compound & symmetry & system & expt. & method & remark & energy of formation [eV per atom] \\
\hline
Ga$_2$Si$_2$S$_5$O & Cm & - & - & PBEsol+D3(BJ) & doubtful: it includes the strain energy of another functional's geometry & -0.87 \\
monoclinic ZrO2 & P21/c & - & formation enthalpy -1100.6 kJ/mol (baddeleyite) & HSE06 & doubtful: it includes the strain energy of another functional's geometry & -3.60 \\
C$_9$H$_{10}$F$_6$O$_5$ & P2$_1$ & - & - & r2SCAN+rVV10 & - & -0.87 \\
Zn$_3$Mg & P6$_3$/mmc & - & - & r2SCAN & - & -0.06 \\
Pd0.492Cu0.508 & Fm-3m & random alloy & - & r2SCAN & - & -0.08 \\
GaCuFe$_2$ & P4/mmm & - & - & r2SCAN & - & -0.06 \\
Cd2SnPbAs4 & I-42m & - & - & r2SCAN+SOC & doubtful: it includes the strain energy of another functional's geometry & -0.11 \\
PtRb$_2$S$_2$ & Immm & - & - & MACE-MPA-0+D3(BJ) (machine-learned potential) & - & -1.01 \\
YMnNi2As2 & P-3m1 & - & - & r2SCAN & - & -0.79 \\
NbO$_4$SeF & P2$_1$/c & - & - & r2SCAN+rVV10 & - & -2.10 \\
Pd$_8$NiV$_2$ & C2/m & - & - & r2SCAN & - & -0.17 \\
BNO$_4$ & Pbcm & - & - & r2SCAN+rVV10 & - & -1.14 \\
Zn$_2$Be$_2$TeS$_3$ & Cm & - & - & HSE06 & - & -0.77 \\
Ni$_3$CeCs$_2$S$_6$ & Fmmm & - & - & r2SCAN+rVV10 & - & -1.20 \\
Au$_2$AgK$_2$FrP$_2$ & C2/m & - & - & PBEsol & - & -0.43 \\
Y2C3Sb & Pc & - & - & r2SCAN+rVV10 & - & -0.60 \\
orthorhombic AlSmO$_3$ & - & - & formation enthalpy -1790 kJ/mol (perovskite, 298 K) & HSE06 & - & -3.43 \\
Pb$_2$Cd$_2$P$_3$Sb & C2 & - & - & r2SCAN & - & 0.03 \\
AuCuSi$_2$ & P2/m & - & - & r2SCAN & - & 0.02 \\
BaSr3Au8Al4Sn4 & I4mm & - & - & PBEsol & - & -0.64 \\
C8H16Cl2O2Pt & C2/c & - & - & r2SCAN+rVV10 & - & -0.28 \\
C5H6OS & P21/c & - & - & r2SCAN+rVV10 & - & -0.11 \\
Rh$_4$VMg$_3$ & R-3m & - & - & PET-OMat-S (machine-learned potential) & - & -0.50 \\
ZnIrBa$_2$O$_6$ & Fm-3m & - & - & PBEsol & - & -1.87 \\
Al$_7$Co & Fm-3m & - & - & SevenNet-0 (machine-learned potential) & - & -0.08 \\
Ba$_7$PbO$_{16}$ & I4/mmm & - & - & HSE06 & - & -1.71 \\
Ga$_4$Cu$_3$PdY$_2$ & P-4m2 & - & - & r2SCAN & - & -0.58 \\
Ru4AgGa5 & P4/mmm & - & - & r2SCAN & - & -0.26 \\
AgFr$_2$Br$_4$ & I4/mmm & - & - & r2SCAN+rVV10 & - & -1.31 \\
Ni$_4$CuLa$_5$Sr$_5$O$_{20}$ & P1 & - & - & r2SCAN+U & - & -2.64 \\
K2Co(H2P2O7)2·2H2O & P-1 & - & - & r2SCAN+U & - & -1.93 \\
ZrBiO$_4$ & P-1 & - & - & r2SCAN & - & -2.38 \\